DFT results

With r2SCAN+rVV10, we obtain for YMnTe3 in P21/m (at 300 K) a median free path (heat carriers) of 18 nm, a median speed (heat carriers) of 1.8 km/s and a median lifetime (heat carriers) of 9.7 ps.

Calculations on ZnCo in #11 with r2SCAN yield an energy above competing phases of 67 meV/atom and a states at Fermi level of 0.49 per eV per atom.